We ran the learned potential PET-MAD, at its own relaxed structure and not DFT's on Li7Zn5Pb3 (P-43m) and found that its average atomic volume calculated with a machine-learning force field (MLFF) is 17.82 Å³ per atom, its E<sub>f</sub> (MLIP) is -0.241 eV/atom and its energy above competing phases from a machine-learned potential is 54 meV/atom.